- cadmium silicon phosphide in I-42d, structure relaxed at the r²SCAN level: DD-r2SCANH with spin-orbit coupling calculated band gap Eg 2.09 eV; vs experimental value: band gap 2.2 eV
- C3 Hf1 Mo1 V1 in P-3m1: HSE06 calculated band gap Eg 0.00 eV
- Y7Th2C3N3F6 in Cm: r2SCAN calculated band gap Eg 0.00 eV
- Ag2 Ba2 Se3 in C2/m: HSE06 calculated band gap Eg 2.05 eV
- Hf2PdAu3 in P4mm: MS-B86bl calculated band gap Eg 0.00 eV
- Co1 Cu1 Nb1 W1 in Pmm2, keeping the NbWIrCu lattice: HSE06 calculated band gap Eg 0.00 eV
- barium manganite in P-6m2: HSE06 calculated band gap Eg 3.50 eV
- Cl2 F1 Lu1 in C2/c, at 4 GPa: DSH calculated band gap Eg 7.98 eV
- ordered In0.75Ga0.25Se0.5S0.5 in R3m, (0001) in-plane biaxial strain of +2%: MGGAC calculated band gap Eg 1.43 eV
- ZnIn1.5Al0.5Te4 in I-4, random-alloy phase: HSE06 calculated band gap Eg 1.90 eV
- Ba2 Ni1 Pt4 Sb3 in P-4m2: r2SCAN calculated band gap Eg 0.00 eV
- As2 Mg1 Sn2 in Cmc21, uniaxial strain ∥ [100]: +2%, transverse dimensions constant: HSE06 calculated band gap Eg 0.00 eV